First-principles data

[r2SCAN+rVV10] K2Ag2SnSe4 (001) surface [P2/c]: surface energy = 0.38 J/m²